According to r2SCAN, copper (Cu) has a cell volume of 45.76 Å³ and a number of atoms in the cell of 4. At the PBEsol level, KTlO2 (R-3m) shows a unit cell volume (hexagonal axes, 12 atoms) of 187.5 Å³. At the PET-OMat-S (machine-learned potential) level, Al2SiO5 (Cmcm, No. 63) shows a cell volume V of 303.8 Å³, a number of formula units Z of 4 and a volume per atom of 9.493 Å³. According to PET-MAD-S 1.6 (machine-learned potential), Al2GaBN4 (P3m1, No. 156) has a volume of the conventional unit cell of 76.41 Å³ and a number of atoms in the cell of 8. According to r2SCAN+rVV10, Sc3Hf4Ge6Te (Pmmn) has a unit cell volume (28 atoms) of 538.4 Å³. According to r2SCAN+rVV10, SnCs2I3Br3 (R3m, No. 160) has a cell volume (hexagonal axes) of 1072 Å³, a number of atoms in the cell of 27 and a volume per atom of 39.69 Å³. According to r2SCAN, Sn2PtPd3Gd2 (P3m1, No. 156) has a unit-cell volume (Z = 1) of 163.8 Å³ and a volume per atom of 20.48 Å³. At the PBEsol level, Co4Pd3Pt (I4/mmm, No. 139) shows a cell volume (Z = 2) of 203.6 Å³. According to r2SCAN, Rh4Sr2GeSb3 (P-4m2, No. 115) has a cell volume (10 atoms) of 212.5 Å³. According to r2SCAN, V16OSe15 (Fmm2, No. 42) has a cell volume V (128 atoms) of 2290 Å³. At the GAM level, Al16WMoTa2Ti4 (Pm, No. 6) (remark: doubtful: the cells may differ in a second way, such as a distortion that only some of them made, so their differences needn't come from the stated change) shows a volume of the unit cell (24 atoms) of 368.2 Å³. At the r2SCANh level, W4Na15O20 (P-1, No. 2) shows a unit-cell volume (Z = 2) of 956.3 Å³. At the MACE-MPA-0 (machine-learned potential) level, Mo2NbO8 (C2/m, No. 12) shows a cell volume V of 365.5 Å³ and a number of formula units Z of 2. According to EAM (force field), Pt3Zr5 (P-4m2, No. 115) has a unit cell volume (Z = 1) of 165.0 Å³ and a volume per atom of 20.62 Å³. At the optPBE-vdW level, PtTe2 (Pnnm) shows a volume of the unit cell of 161.7 Å³ and a number of atoms in the cell of 6. At the r2SCAN+U+rVV10 level, AuMnNa2Br6 (P1, No. 1) shows a cell volume (10 atoms) of 276.6 Å³ and a volume per atom of 27.66 Å³. At the rev-vdW-DF2 level, RbLiSe (P4/nmm) shows a unit cell volume (6 atoms) of 160.9 Å³. At the r2SCAN+SOC level, Bi2WO6 (Aea2) shows a unit cell volume of 503.4 Å³ and a number of atoms in the cell of 36. At the r2SCAN level, ZnCrO2 (R-3m, No. 166) shows a unit cell volume (hexagonal axes, 12 atoms) of 137.3 Å³ and a volume per atom of 11.44 Å³. According to PBEsol, BaPbRu2O6 (P4/nbm) has a volume of the conventional unit cell (20 atoms) of 247.0 Å³. According to PBEsol, Al2CsAgO4 (P-6m2) has a unit-cell volume of 104.0 Å³, a number of atoms in the cell of 8 and a volume per atom of 13.00 Å³. According to r2SCAN+rVV10, TlLuPo2 (P63/mmc, No. 194) has a volume of the conventional unit cell of 282.5 Å³, a number of formula units Z of 2 and a volume per atom of 35.31 Å³. At the r2SCAN level, BiAs3Se2Te4 (Imm2, No. 44) shows a unit cell volume (Z = 2) of 546.5 Å³ and a volume per atom of 27.33 Å³. At the r2SCAN level, AlNb6Sb (Pm-3, No. 200) shows a unit-cell volume of 143.6 Å³, a number of formula units Z of 1 and a volume per atom of 17.95 Å³.